Calculated properties

We ran r²SCAN+rVV10 on C12H8AgN2O4 (P21/c) and found that its pressure coefficient of the band gap dE_g/dP is -5.1 meV/GPa, its calculated V(dE_g/dV) is 0.08 eV, its calculated aV (lowest direct gap) is 0.08 eV and its modulus of hydrostatic compression is 15.8 GPa.

When Ca3Si8P14 (P21/c, #14) is calculated with r2SCAN meta-GGA, the pressure coefficient of the band gap dE_g/dP is -45.7 meV/GPa, the calculated V(dE_g/dV) is 2.46 eV, the calculated aV (lowest direct gap) is 0.64 eV and the modulus of hydrostatic compression is 53.8 GPa.

We ran r²SCAN+U on manganese antimonate (P321, #150) and found that its pressure coefficient of the band gap dE_g/dP is 0.6 meV/GPa, its calculated V(dE_g/dV) is -0.09 eV, its calculated aV (lowest direct gap) is -0.09 eV, its slope of ln(magnetic moment) vs. ln(volume) is 0.04 and its modulus of hydrostatic compression is 156 GPa.

When BaFe3(PO4)3 (Imma, #74) is calculated with r²SCAN+U, the pressure coefficient of the band gap dE_g/dP is -0.9 meV/GPa, the calculated V(dE_g/dV) is 0.11 eV, the calculated aV (lowest direct gap) is 0.23 eV, the slope of ln(magnetic moment) vs. ln(volume) is 0.05 and the modulus of hydrostatic compression is 114 GPa.